Calculated properties

r²SCAN run on CaNiCuP₂ (space group I4̄m2, No. 119) finished: electric field gradient V_zz at P = 7.01 ×10²¹ V/m², asymmetry parameter η of the P EFG tensor = 0.06
r²SCAN+rVV10 run on C₂PCl₉ (space group R3̄m, No. 166) finished: electric field gradient V_zz at P = -6.65 ×10²¹ V/m², asymmetry parameter η of the P EFG tensor = 0.00
r²SCAN+U+rVV10 run on CaCo2Mn4O12 (space group P1) finished: electric field gradient V_zz at Ca = -4.33 ×10²¹ V/m², asymmetry parameter η of the Ca EFG tensor = 0.10, magnitude of the Ca quadrupole coupling constant = 4.27 MHz, highest ν_NQR(Ca) = 0.914 MHz
r²SCAN run on SrCdB2O5 (space group C2/c) finished: electric field gradient V_zz at Cd = 6.81 ×10²¹ V/m², asymmetry parameter η of the Cd EFG tensor = 0.57
r²SCAN+rVV10 run on C₇H₈BrNO₂ (space group P2₁/c, No. 14) finished: electric field gradient V_zz at N = 2.74 ×10²¹ V/m², asymmetry parameter η of the N EFG tensor = 0.48, magnitude of the N quadrupole coupling constant = 1.35 MHz, highest ν_NQR(N) = 1.18 MHz, electric field gradient V_zz at Br = -4.98 ×10²¹ V/m², asymmetry parameter η of the Br EFG tensor = 0.40
r²SCAN run on YbCoGe₂ (space group Cmcm, No. 63) finished: electric field gradient V_zz at Co = -0.54 ×10²¹ V/m², asymmetry parameter η of the Co EFG tensor = 0.44, magnitude of the Co quadrupole coupling constant = 5.53 MHz, highest ν_NQR(Co) = 1.16 MHz
r²SCAN run on Nd₃Ru₂Ge₂ (space group Pbcm, No. 57) finished: electric field gradient V_zz at Ru = 15.5 ×10²¹ V/m², asymmetry parameter η of the Ru EFG tensor = 0.45, magnitude of the Ru quadrupole coupling constant = 172 MHz, highest ν_NQR(Ru) = 49.8 MHz
r²SCAN run on AgBi3O6 (space group P2/m) finished: electric field gradient V_zz at Ag = 3.94 ×10²¹ V/m², asymmetry parameter η of the Ag EFG tensor = 0.69
r²SCAN run on CaLaCo₂ (space group Amm2, No. 38) finished: electric field gradient V_zz at Ca = 0.97 ×10²¹ V/m², asymmetry parameter η of the Ca EFG tensor = 0.72, magnitude of the Ca quadrupole coupling constant = 0.953 MHz, highest ν_NQR(Ca) = 0.193 MHz, electric field gradient V_zz at La = -7.89 ×10²¹ V/m², asymmetry parameter η of the La EFG tensor = 0.69
r²SCAN+rVV10 run on Y₂Sc₂BiSb (space group I4mm, No. 107) finished: electric field gradient V_zz at Sc = -2.55 ×10²¹ V/m², asymmetry parameter η of the Sc EFG tensor = 0.06, magnitude of the Sc quadrupole coupling constant = 13.5 MHz, highest ν_NQR(Sc) = 2.90 MHz, electric field gradient V_zz at Bi = 6.78 ×10²¹ V/m², asymmetry parameter η of the Bi EFG tensor = 0.00
r²SCAN run on Ti2CuIn (space group I4/mmm) finished: electric field gradient V_zz at Cu = -0.23 ×10²¹ V/m², asymmetry parameter η of the Cu EFG tensor = 0.00, magnitude of the Cu quadrupole coupling constant = 1.24 MHz, highest ν_NQR(Cu) = 0.619 MHz, electric field gradient V_zz at In = 0.83 ×10²¹ V/m², asymmetry parameter η of the In EFG tensor = 0.00
r²SCAN run on Zr4Ni (space group P-1) finished: electric field gradient V_zz at Ni = 5.85 ×10²¹ V/m², asymmetry parameter η of the Ni EFG tensor = 0.39, magnitude of the Ni quadrupole coupling constant = 22.9 MHz, highest ν_NQR(Ni) = 11.7 MHz
r²SCAN run on CaY2Cu (space group P4/mmm) finished: electric field gradient V_zz at Ca = -1.83 ×10²¹ V/m², asymmetry parameter η of the Ca EFG tensor = 0.00, magnitude of the Ca quadrupole coupling constant = 1.81 MHz, highest ν_NQR(Ca) = 0.388 MHz, electric field gradient V_zz at Y = 0.97 ×10²¹ V/m², asymmetry parameter η of the Y EFG tensor = 0.00
r²SCAN run on CrFePd₁₄ (space group P4/mmm, No. 123) finished: electric field gradient V_zz at Cr = 1.28 ×10²¹ V/m², asymmetry parameter η of the Cr EFG tensor = 0.00, magnitude of the Cr quadrupole coupling constant = 4.65 MHz, highest ν_NQR(Cr) = 2.33 MHz, electric field gradient V_zz at Fe = -1.57 ×10²¹ V/m², asymmetry parameter η of the Fe EFG tensor = 0.00
r²SCAN run on Au5Al2Bi (space group Immm) finished: electric field gradient V_zz at Al = -1.23 ×10²¹ V/m², asymmetry parameter η of the Al EFG tensor = 0.59, magnitude of the Al quadrupole coupling constant = 4.37 MHz, highest ν_NQR(Al) = 1.24 MHz, electric field gradient V_zz at Bi = -11.8 ×10²¹ V/m², asymmetry parameter η of the Bi EFG tensor = 0.74
r²SCAN+rVV10 run on TlHfSe₂F (space group P2₁/m, No. 11) finished: electric field gradient V_zz at Tl = -5.54 ×10²¹ V/m², asymmetry parameter η of the Tl EFG tensor = 0.83, electric field gradient V_zz at Hf = -14.6 ×10²¹ V/m², asymmetry parameter η of the Hf EFG tensor = 0.14, magnitude of the Hf quadrupole coupling constant = 1192 MHz, highest ν_NQR(Hf) = 255 MHz